| formula | symmetry | theory | ΔE_f [eV/atom] | lab value |
|---|---|---|---|---|
| copper germanium telluride | Cc | r2SCAN+rVV10 | -0.10 | Cu2GeTe3 (phase not stated): formation enthalpy -92 kJ/mol, or -0.159 eV/atom (298 K, EMF) |